Computed values

r2SCAN meta-GGA predicts that Ca3 N3 Nb1 in Cmcm has an E_f of -1.21 eV/atom.
GGA-PBEsol predicts that Pb2O3 in P21/c has an a-axis length of 7.570 Å, a cell parameter along the b axis of 5.674 Å, a c-axis lattice parameter of 7.820 Å and an angle β between lattice vectors a and c of 112.89 degrees.
HSE06 + SOC predicts that negative charge carriers (e⁻) in As1 Bi1 Ga2 O6 in C2/c has a S (300 K, doping 1e+18 cm⁻³) of -430 uV/K, a S (300 K, doping 1e+19 cm⁻³) of -238 uV/K, a S (300 K, doping 1e+20 cm⁻³) of -83 uV/K and a S (300 K, doping 1e+21 cm⁻³) of -18 uV/K.
r2SCAN meta-GGA gives Al1 B2 Ir5 La2 in P4/mbm an average La Bader charge of 1.49 e, an average Ir Bader charge of -0.94 e, an average Al Bader charge of 1.76 e and an average B Bader charge of -0.01 e.
r2SCAN meta-GGA predicts that Ga2 O4 Sn1 in Ama2 has a highest longitudinal-optic (LO) polar mode frequency of 825 cm-1.
r2SCAN meta-GGA predicts that Ag1 Ba4 Pt1 in P4/mmm has an intraband plasma frequency of 2.82 eV, a Fermi velocity v_F (rms) of 4.19 ×10⁵ m/s, a figure of merit ρ_0λ of 27.6 ×10⁻¹⁶ Ω m², a minimum plasma energy ħω_p of 2.74 eV, a maximum Drude plasma frequency of 2.96 eV and a ρ_0λ along the best axis of 24.3 ×10⁻¹⁶ Ω m².
r2SCAN+rVV10 predicts that P212121 As2O5(100) on Fm-3m SrSe(100) has a minimum atom–atom distance between film and substrate of 2.38 Å.
r2SCAN+rVV10 predicts that Bi2 Cs2 In2 O1 in C2/m has a mean Cs Bader volume of 38.0 Å³, a mean In Bader volume of 24.9 Å³, a mean Bi Bader volume of 47.8 Å³ and a mean O Bader volume of 18.2 Å³.
GGA-PBEsol predicts that Au1 Na1 Se1 in Cmme has a cell volume per atom of 25.8 Å³/atom.
r2SCAN meta-GGA predicts that the (101) surface plane of Ba1 Co4 P4 Sc1 in P4/mmm (P-terminated, with P and Co beneath) has a γ_surf of 1.40 J/m2.
GGA-PBEsol gives K1 P1 S1 in P21/m a cell volume per atom of 26.6 Å³/atom.
r2SCAN meta-GGA predicts that Ni2RhZn3 in Cmmm has an E_f of -0.33 eV/atom.
r2SCAN meta-GGA predicts that Ru1 S1 Se1 in Pmn21 has a shear modulus of 101 GPa, a Young's modulus E of 250 GPa, a Poisson's ratio of 0.23, a theoretical density of 6.96 g cm⁻³, a bulk modulus −V(∂P/∂V) of 154 GPa and a universal anisotropy factor A_U of 0.49.
r2SCAN meta-GGA predicts that Ca2CdBi2 in Cmc21 has a computed E_gap of 0.43 eV.
r2SCAN+rVV10 gives Te4 Zr3 in P63/m an average Zr Bader charge of 1.49 e and an average Te Bader charge of -1.12 e.
HSE06 + SOC predicts that the AlGaN (Al content 18.75%)/In0.3125Al0.1875Ga0.5N heterojunction, pseudomorphic on GaN(10−10) has a band offset CBM(In0.3125Al0.1875Ga0.5N) − CBM(Al0.1875Ga0.8125N) of -0.735 eV, a computed band gap of Al0.1875Ga0.8125N of 3.50 eV and a computed band gap of In0.3125Al0.1875Ga0.5N of 2.47 eV.